Simulation summary

We ran SevenNet-0 (machine-learned potential) on AlCoNiRh (space group Pmmm) and found that its cell volume is 49.23 Å³ and its number of atoms in the cell is 4.